| Crystal | Space group | System | Theory | Volume per atom [A^3/atom] |
|---|---|---|---|---|
| K2TlIn9Ga6O24 | C2/m | - | r2SCAN | 12.5 |
| NaInAs | C2/m | - | r2SCAN+rVV10 | 26.5 |
| Ga2B2N2SbAs | Cm | - | MS0 | 13.9 |
| La2YS3 | P-3m1 | - | r2SCAN | 24.0 |
| CeHPo | P-6m2 | - | r2SCAN | 23.4 |
| potassium hexabromoniobate(IV) (K2NbBr6) | P21/c | - | r2SCAN+rVV10 | 31.3 |
| LaCo12B6 | R-3m | - | r2SCAN | 10.0 |
| Mg4RhAg | P4/mmm | at 3 GPa | PBEsol | 17.0 |
| Hf2Zr6Pd3Ag | P4/mmm | - | r2SCAN | 20.2 |
| RhC6N6H3 | P-31m | -2.4% biaxial strain in the (0001) plane | PBEsol | 13.4 |
| BiNi3O6 | R3 | - | r2SCAN+U+rVV10 | 10.6 |
| Ag3Bi3AlS8 | R-3m | - | r2SCAN | 22.3 |
| NiTa2Se6 | C2/m | at 2 GPa | rVV10 | 21.5 |
| Sc2MoGa3 | R-3m | - | PET-OMAD-S (machine-learned potential) | 17.1 |
| Nb3InN | Cmcm | - | r2SCAN | 16.0 |
| LaAgIn2 | I4/mmm | - | r2SCAN | 25.5 |